Computed values

Q: What does r²SCAN+U give for tetragonal La2 Ni1 O4 (#138)?
A: The Λ_50 (r2SCAN+U phonon BTE, 300 K) is 13.5 nm and the four-phonon contribution to the total scattering rate of heat-carrying phonons at room temperature (BTE, r2SCAN+U) is 12.0 %.

Q: What does r²SCAN+U give for Li4CrSbO6 (C2)?
A: The Λ_50 (r2SCAN+U phonon BTE, 300 K) is 26.0 nm and the four-phonon contribution to the total scattering rate of heat-carrying phonons at room temperature (BTE, r2SCAN+U) is 17.6 %.